DFT results

With r2SCAN+U, we obtain for Cu3Zn3(AsO4)4 (P21/c, monoclinic) a number of electrons in occupied 3d states per Cu atom of 9.2, an occupied Cu 3d band center relative to the valence band maximum of -3.45 eV, a number of electrons in occupied 3d states per Zn atom of 9.9, an occupied Zn 3d band center relative to the valence band maximum of -4.24 eV, a number of electrons in occupied 4s states per As atom of 0.5 and an occupied As 4s band center relative to the valence band maximum of -9.05 eV.
With r2SCAN+rVV10, we obtain for Ag3TcCl7 (Cm, monoclinic) a separation of the two highest valence bands in the VBM spin channel of 0.10 eV.
With DFT-r2SCAN, we obtain for Zr9O2N4 (P-3c1, trigonal) a modulus of rigidity of 119 GPa and a Young's modulus (Y) of 297 GPa.
Calculations on Sc3GaO6 (R-3, rhombohedral) (temperature: 300, mass of: Ga, mass: 45.0) with Boltzmann equation in r2SCAN, with Ga's mass set to 45 yield a relative coherence contribution to the lattice thermal conductivity at 300 K (BTE, r2SCAN, one element's mass changed) of 6.19 %, a r2SCAN BTE 4ph share of heat-carrying phonon scattering at T = 300 K with mass substitution on one element of 2.5 %, a mean free path above which phonons carry half of the heat at 300 K (Boltzmann transport equation, r²SCAN, altered mass for one element) of 54.8 nm, a κL along a at 300 K (BTE, r2SCAN, one element's mass modified) of 14.56 W/m·K, a κl,b (300 K, BTE, r2SCAN, mass substitution on one element) of 14.56 W/m·K and a lattice thermal conductivity along the c axis at 300 K (BTE, r2SCAN, one element's mass modified) of 13.25 W/m·K.
Calculations on Sb on Nd's site in Ba2NdSbO6 (R-3) with r2SCAN with HSE06 band edges yield a zero-phonon line energy E_ZPL for capture of an electron by the defect with charge +1 of 3.20 eV, a relaxation energy E_rel (electron capture, initial charge +1) of 0.95 eV, a ⟨ħω⟩ (e⁻ capture, initial q = +1) of 66 meV, a lower bound to the Huang-Rhys S factor for electron capture at a centre in charge state +1 of 14.4, a classical nonradiative multiphonon (NMP) barrier for electron capture in charge state +1 of 1.34 eV and a PL peak position for radiative electron capture by the +1 charge state of 2.25 eV.
Calculations on the (10-11) surface of O3-NaCrO2 (terminated by a half layer of Na, with O beneath) with r2SCAN+U yield a displacement of surface sodium atoms away from the middle of the slab of 0.11 Å.
Calculations on Ga2TeS (Pnnm, orthorhombic) with optB86b-vdW yield a V/N of 26.2 Å^3/atom.
Calculations on a film, in (100) orientation, of NbPt3 (ca. 9 Å thick) with HSE03 yield a calculated bandgap of 0.00 eV.
With r2SCAN+D3(BJ), we obtain for HfZrTiS6 (Cm, monoclinic) (uniaxial [010] strain of +1.2%) a length of lattice vector a of 13.12 Å, a length of lattice vector b of 3.620 Å, a lattice parameter c of 8.496 Å, a mass per unit volume of 4.354 g/cm^3, a ⟨dNN⟩ of 2.481 Å and a distance from zirconium to the closest atom in its first coordination shell of 2.528 Å.
With HSE06 with spin–orbit coupling, we obtain for electrons in the conduction band of GaSnF4 (C2/m, monoclinic) a maximum S²σ/τ at 300 K for abs(S) ≥ 100 μV/K of 10 ×10¹⁰ W/(m K² s).
With DFT-r2SCAN, we obtain for Al2SbO6 (P42/mnm, tetragonal) a color coordinate L* of 27, a CIELAB a* of 9, a color parameter b* of 0.00 and a C* (CIELAB color) of 9.
Calculations on Pmmn Cu3Sn(001) on top of I4/mcm CoSn2(110) with r2SCAN+rVV10 yield an interface separation energy of 2.09 J/m2, a shortest interfacial contact distance of 2.66 Å and a contact potential difference Φ(Cu3Sn) − Φ(CoSn2) of 0.13 eV.
With SOGGA11, we obtain for SrMoSe4 (I41/a, tetragonal) (remark: doubtful) an average high-frequency dielectric constant of 8.362 and a directionally averaged long-wavelength refractive index of 2.892.
With r2SCAN+rVV10 with HSE06 band edges, we obtain for a Fe_V center in β-V2O5 (2e (0.2, 0.25, 0.4), μi from equilibrium with the host's decomposition phases) (remark: further charges may be stable) an E_form (EF at midgap) of 2.23 eV.
Calculations on Y2PdGe (Amm2) with DFT-PBEsol yield a formation energy per atom of -0.93 eV atom⁻¹.
With r2SCAN+rVV10, we obtain for La3GaO6 (Cmc21, orthorhombic) a V/N of 15.7 Å^3/atom.